| compound | symmetry | functional | unit cell volume (Z = 1) [Å³] | volume per atom [Å³] |
|---|---|---|---|---|
| CdOSr3 | P4/mmm | DFT (r2SCAN) | 141.9 | 28.39 |